HSE06 + SOC gives TaS₄ (space group C2/c, No. 15) a carrier concentration n = p in the undoped material at 900 K of 8.6e+16 per cm³.
HSE06 gives ErB₂C₂ (space group P4/mbm, No. 127) a carrier concentration n = p in the undoped material at room temperature of 3.6e+21 per cm³, a carrier concentration n = p in the undoped material at 600 K of 3.7e+21 per cm³ and a carrier concentration n = p in the undoped material at 900 K of 3.7e+21 per cm³.
HSE06 predicts that NaCl-type TbSb has a carrier concentration n = p in the undoped material at room temperature of 4.2e+20 per cm³, a carrier concentration n = p in the undoped material at 600 K of 4.3e+20 per cm³ and a carrier concentration n = p in the undoped material at 900 K of 4.6e+20 per cm³.
r²SCAN + SOC predicts that antiperovskite Ba3SnO (space group Pm-3m) (remark: The undoped crystal's own electrons and holes change the coefficient by 10 μV/K or more up to 10¹⁹ per cm³ at 300 K, up to 10²⁰ at 600 K and up to 10²⁰ at 900 K, and the second set's often at heavier doping and lower temperature too. Those values hang on the overlap, and on giving electrons and holes the same relaxation time. r2SCAN can close a real gap. HSE06 gives these bands a gap of 0.04 eV) has a carrier concentration n = p in the undoped material at room temperature of 8e+18 per cm³, a carrier concentration n = p in the undoped material at 600 K of 2.7e+19 per cm³ and a carrier concentration n = p in the undoped material at 900 K of 6.1e+19 per cm³.
HSE06 + SOC gives Ba₂Mg₂Sb₃ (space group C2/m, No. 12) a carrier concentration n = p in the undoped material at 600 K of 1.2e+17 per cm³ and a carrier concentration n = p in the undoped material at 900 K of 1.9e+18 per cm³.
HSE06 + SOC gives Sr₃GaP₃ (space group Cmce, No. 64) a carrier concentration n = p in the undoped material at 900 K of 1.7e+16 per cm³.
r²SCAN + SOC predicts that LaAuSb (space group P6₃/mmc, No. 194) (remark: The undoped crystal's own electrons and holes change the coefficient by 10 μV/K or more up to 10²⁰ per cm³ at 300 K, up to 10²⁰ at 600 K and up to 10²⁰ at 900 K, and the second set's often at heavier doping and lower temperature too. Those values, of which some even have their sign reversed, hang on the overlap, and on giving electrons and holes the same relaxation time. r2SCAN can close a real gap) has a carrier concentration n = p in the undoped material at room temperature of 3.2e+19 per cm³, a carrier concentration n = p in the undoped material at 600 K of 5.9e+19 per cm³ and a carrier concentration n = p in the undoped material at 900 K of 1e+20 per cm³.
HSE06 + SOC predicts that Cu₂ZnGeTe₄ (space group I4̄, No. 82) has a carrier concentration n = p in the undoped material at room temperature of 5.7e+15 per cm³, a carrier concentration n = p in the undoped material at 600 K of 6.7e+17 per cm³ and a carrier concentration n = p in the undoped material at 900 K of 4.7e+18 per cm³.
r²SCAN + SOC gives LiSrN (space group P4₂/mmc, No. 131) (remark: The undoped crystal's own electrons and holes change the coefficient by 10 μV/K or more up to 10¹⁸ per cm³ at 600 K and up to 10¹⁹ at 900 K, and the second set's often at heavier doping and lower temperature too. Those values, of which some even have their sign reversed, hang on the gap, and on giving electrons and holes the same relaxation time. r2SCAN usually makes a gap too narrow. HSE06 gives these bands a gap of 1.14 eV) a carrier concentration n = p in the undoped material at 600 K of 1.1e+17 per cm³ and a carrier concentration n = p in the undoped material at 900 K of 1.6e+18 per cm³.
r²SCAN + SOC gives MgPtO₃ (space group R3c, No. 161) (remark: The undoped crystal's own electrons and holes change the coefficient by 10 μV/K or more up to 10¹⁸ per cm³ at 900 K, and the second set's often at heavier doping and lower temperature too. Those values hang on the gap, and on giving electrons and holes the same relaxation time. r2SCAN usually makes a gap too narrow. HSE06 gives these bands a gap of 2.71 eV) a carrier concentration n = p in the undoped material at 900 K of 1.1e+17 per cm³.
r²SCAN + SOC gives Cu₂In₂TeS₃ (space group C2, No. 5) (remark: The undoped crystal's own electrons and holes change the coefficient by 10 μV/K or more up to 10¹⁹ per cm³ at 600 K and up to 10²⁰ at 900 K, and the second set's often at heavier doping and lower temperature too. Those values, of which some even have their sign reversed, hang on the gap, and on giving electrons and holes the same relaxation time. r2SCAN usually makes a gap too narrow. HSE06 gives these bands a gap of 1.01 eV) a carrier concentration n = p in the undoped material at room temperature of 9.4e+15 per cm³, a carrier concentration n = p in the undoped material at 600 K of 7.7e+17 per cm³ and a carrier concentration n = p in the undoped material at 900 K of 4.7e+18 per cm³.
HSE06 + SOC predicts that InGeTe₃ (space group R3̄, No. 148) has a carrier concentration n = p in the undoped material at 600 K of 3.8e+15 per cm³ and a carrier concentration n = p in the undoped material at 900 K of 2.6e+17 per cm³.
HSE06 + SOC gives AgHg₂InS₄ (space group Cm, No. 8) a carrier concentration n = p in the undoped material at 600 K of 2.2e+16 per cm³ and a carrier concentration n = p in the undoped material at 900 K of 4.3e+17 per cm³.
r²SCAN + SOC gives Cu₂MgO₄ (space group I4₁/a, No. 88) (remark: The undoped crystal's own electrons and holes change the coefficient by 10 μV/K or more up to 10¹⁸ per cm³ at 600 K and up to 10¹⁹ at 900 K, and the second set's often at heavier doping and lower temperature too. Those values, of which some even have their sign reversed, hang on the gap, and on giving electrons and holes the same relaxation time. r2SCAN usually makes a gap too narrow; The holes are so heavy that they may hop rather than move in bands, which the calculation assumes) a carrier concentration n = p in the undoped material at 600 K of 1.1e+17 per cm³ and a carrier concentration n = p in the undoped material at 900 K of 3.7e+18 per cm³.
r²SCAN + SOC gives AgRh(SO4)2 (space group C2/m) a carrier concentration n = p in the undoped material at 900 K of 5.5e+16 per cm³.
HSE06 + SOC gives NaLi₃Si₆ (space group Pnma, No. 62) a carrier concentration n = p in the undoped material at room temperature of 3.6e+15 per cm³, a carrier concentration n = p in the undoped material at 600 K of 9.3e+17 per cm³ and a carrier concentration n = p in the undoped material at 900 K of 7.5e+18 per cm³.
r²SCAN + SOC gives YbMgNiH₄ (space group P2₁3, No. 198) (remark: The undoped crystal's own electrons and holes change the coefficient by 10 μV/K or more up to 10²⁰ per cm³ at 300 K, up to 10²¹ at 600 K and up to 10²¹ at 900 K, and the second set's often at heavier doping and lower temperature too. Those values, of which some even have their sign reversed, hang on the gap, and on giving electrons and holes the same relaxation time. r2SCAN usually makes a gap too narrow. HSE06 gives these bands a gap of 1.86 eV; The holes are so heavy that they may hop rather than move in bands, which the calculation assumes) a carrier concentration n = p in the undoped material at room temperature of 1.5e+18 per cm³, a carrier concentration n = p in the undoped material at 600 K of 1.6e+20 per cm³ and a carrier concentration n = p in the undoped material at 900 K of 8.2e+20 per cm³.
HSE06 + SOC gives CuAlOSe (space group P4/nmm, No. 129) a carrier concentration n = p in the undoped material at room temperature of 2.6e+20 per cm³, a carrier concentration n = p in the undoped material at 600 K of 3.4e+20 per cm³ and a carrier concentration n = p in the undoped material at 900 K of 4.5e+20 per cm³.
HSE06 + SOC gives YNb₃S₆ (space group P6₃/mcm, No. 193) a carrier concentration n = p in the undoped material at 600 K of 1.3e+16 per cm³ and a carrier concentration n = p in the undoped material at 900 K of 4.2e+17 per cm³.
r²SCAN + SOC gives SbSiSe3 (space group R-3) (remark: The undoped crystal's own electrons and holes change the coefficient by 10 μV/K or more up to 10¹⁹ per cm³ at 900 K, and the second set's often at heavier doping and lower temperature too. Those values hang on the gap, and on giving electrons and holes the same relaxation time. r2SCAN usually makes a gap too narrow. HSE06 gives these bands a gap of 0.89 eV) a carrier concentration n = p in the undoped material at 600 K of 3.4e+16 per cm³ and a carrier concentration n = p in the undoped material at 900 K of 7.8e+17 per cm³.
HSE06 + SOC predicts that SrCa₃Si₂ (space group Pmc2₁, No. 26) has a carrier concentration n = p in the undoped material at 600 K of 1.6e+16 per cm³ and a carrier concentration n = p in the undoped material at 900 K of 5.2e+17 per cm³.
r²SCAN + SOC predicts that CuAlSnSe₄ (space group I4̄, No. 82) (remark: The undoped crystal's own electrons and holes change the coefficient by 10 μV/K or more up to 10¹⁸ per cm³ at 900 K, and the second set's often at heavier doping and lower temperature too. Those values hang on the gap, and on giving electrons and holes the same relaxation time. r2SCAN usually makes a gap too narrow. HSE06 gives these bands a gap of 1.52 eV) has a carrier concentration n = p in the undoped material at 600 K of 6.9e+15 per cm³ and a carrier concentration n = p in the undoped material at 900 K of 3.8e+17 per cm³.
r²SCAN + SOC gives Cd5SeS4 (space group R3m) a carrier concentration n = p in the undoped material at 600 K of 3.5e+14 per cm³ and a carrier concentration n = p in the undoped material at 900 K of 2.4e+16 per cm³.
r²SCAN + SOC gives BiCuSCl₂ (space group Cmcm, No. 63) (remark: The undoped crystal's own electrons and holes change the coefficient by 10 μV/K or more up to 10¹⁹ per cm³ at 600 K and up to 10²⁰ at 900 K, and the second set's often at heavier doping and lower temperature too. Those values, of which some even have their sign reversed, hang on the gap, and on giving electrons and holes the same relaxation time. r2SCAN usually makes a gap too narrow. HSE06 gives these bands a gap of 1.26 eV) a carrier concentration n = p in the undoped material at room temperature of 1.3e+16 per cm³, a carrier concentration n = p in the undoped material at 600 K of 3.6e+18 per cm³ and a carrier concentration n = p in the undoped material at 900 K of 2.9e+19 per cm³.